First-principles data

1. perovskite LuGaO3: r2SCAN+U (on a learned potential's structures, which DFT didn't relax again where its forces were small, with any size correction from that potential's own relaxations) activation barrier for oxygen vacancy migration in three dimensions 0.78 eV